Computed values

Within DFT (r2SCAN), EuH6KN3 (#14) is found to have a conventional cell volume of 531.5 Å³ and a number of atoms in the cell of 44. CuRu3Sc4 (#229) was studied in DFT-PBEsol, where its conventional cell volume equals 256.1 Å³ and its number of formula units Z equals 2. B2Ga4O9 (#31) was studied in DFT (r2SCAN), where its conventional cell volume (30 atoms) equals 335.7 Å³ and its volume per atom equals 11.19 Å³. Cd3MgS4 (#160) was studied in MACE-MPA-0 (machine-learned potential), where its conventional cell volume (hexagonal axes) equals 612.0 Å³ and its number of formula units Z equals 3.